Task: estimate the TPSS result for ZnSO4 (I-4).
Answer: unit cell volume 193.0 Å³ and number of formula units Z 2

Task: estimate the PBE result for ZnHf(BO3)2 (R3).
Answer: unit cell volume (hexagonal axes) 614.4 Å³, number of formula units Z 6 and volume per atom 10.24 Å³

Q: What does r2SCAN give for KNaS (P-62m)?
A: The unit cell volume (Z = 3) is 225.9 Å³.

Q: What does PBE+D3(BJ) give for AsSe (P-3m1)?
A: The unit cell volume is 263.5 Å³ and the number of formula units Z is 6.

Q: What does r2SCAN give for SrZn2O3 (Cmc21)?
A: The unit cell volume is 339.6 Å³ and the number of atoms in the cell is 24.

Task: estimate the r2SCAN result for Li6MnFe8O16 (P1).
Answer: unit cell volume 359.0 Å³ and number of formula units Z 1

Task: estimate the r2SCAN result for Mg3Ti2O7 (P-1).
Answer: unit cell volume 133.9 Å³ and number of formula units Z 1

Task: estimate the r2SCAN+D3(BJ)-ATM result for Nb2SnS2Se4 (P3m1).
Answer: unit cell volume 203.6 Å³ and number of atoms in the cell 9

Task: estimate the r2SCAN result for Y12Cu5Bi (Immm).
Answer: unit cell volume (Z = 2) 945.4 Å³ and volume per atom 26.26 Å³

Q: What does EAM (force field) give for AgPt (P3m1)?
A: The unit cell volume is 63.06 Å³ and the number of atoms in the cell is 4.

Q: What does PET-MAD-S 1.6 (machine-learned potential) give for Mg4Hf4Cu3AgZn4 (P-43m)?
A: The unit cell volume is 265.5 Å³ and the number of atoms in the cell is 16.

Q: What does r2SCAN give for Pt4Cu (I4/m)?
A: The unit cell volume is 146.2 Å³ and the number of formula units Z is 2.